First-principles data

compound, space group, system, functional, remark, result, experiment
Ta2VN3, P-6, -, GGA-PBEsol, -, "resistivity times mean free path, ρλ (along c) 33.73 10⁻¹⁶ Ω m²; Poisson's ratio (Hill average) 0.255; longitudinal speed of sound in a polycrystal 6.737 km/s; transverse speed of sound in a polycrystal 3.864 km/s; elastic Debye temperature 583.7 K", -
HfOs3B4, P63/m, -, r²SCAN, -, volume 10.7 Å³ per atom, -
V5O4(PO4)2, P-1, -, r²SCAN, -, calculated least direct gap 0.24 eV, -
alpha-MoO3, Pnma, "sheet, 2 layers", rev-vdW-DF2, -, cleavage energy 0.28 J/m², -
InGaSb2N4, I-4, -, PET-OMAD-S (machine-learned potential), -, lowest optical phonon at the zone centre (negative if imaginary) -224.4 cm⁻¹, -
CsGaO2, I-42d, -, "r2SCAN, of the electrons alone, at long wavelengths", -, refractive index 1.824; birefringence 0.018, -
GeSiCSn, R3m, "neutral tin-on-germanium antisite, -2% biaxial strain in the (0001) plane of the ordered structure, 28-atom supercell, referenced to the pure elements", optB88-vdW, doubtful: it includes the strain energy of another functional's geometry, formation energy 1.28 eV, -
Ca2N, R-3m, +1.5% biaxial (0001) strain at constant perpendicular cell length, revPBE, -, "resistivity times mean free path, ρλ (in the basal plane) 22.69 10⁻¹⁶ Ω m²; resistivity times mean free path, ρλ (along c) 319.9 10⁻¹⁶ Ω m²; energy relative to the unstrained cell 4.540 meV/atom; mean in-plane stress, positive in tension 1.922 GPa", -
ordered Zr0.5Ti0.5Te2, P2/m, "two-dimensional (2D) nanosheet, 1-layer-thick film", PBE+D3(BJ), -, cleavage energy 0.61 J/m², -
Sc4CuTe2, I4/mcm, -, GGA-PBE, -, formation energy -0.68 eV per atom, -
BaSrZr2O6, Imm2, [001] axis strained uniaxially by +1.2%, r²SCAN, -, calculated smallest direct gap 4.032 eV, -
PtCuAl3, P3m1, -, r²SCAN, -, bulk modulus 138 GPa, -
ordered Al0.25In0.75N, P-43m, -, PET-OMat-S (machine-learned potential), -, volume 14.5 Å³ per atom, -
ordered CdSe0.25S0.75, P-43m, -, GGA-PBEsol, -, calculated band gap 0.84 eV, -
MgCuP, P6_3/mmc, -, GGA-PBEsol, doubtful, "Drude plasma energy (mean over directions) 2.232 eV; Drude plasma energy (in the basal plane) 2.173 eV; Drude plasma energy (along c) 2.345 eV; resistivity times mean free path, ρλ (mean over directions) 51.20 10⁻¹⁶ Ω m²; resistivity times mean free path, ρλ (in the basal plane) 54.27 10⁻¹⁶ Ω m²; resistivity times mean free path, ρλ (along c) 46.01 10⁻¹⁶ Ω m²", -
D019 MoCo3, -, -, GGA-PBE, -, lattice constant a 5.103 Å; lattice constant c 4.085 Å, "a = 5.125, c = 4.113 Å (DO19)"